{"formula": "MnCuLiO4", "sg": "Imma, orthorhombic", "xc": "r2SCAN+U", "nearest neighbours (Mn–O) [Å]": 1.89, "nearest neighbours (Li–O) [Å]": 1.93, "nearest neighbours (Cu–O) [Å]": 1.97}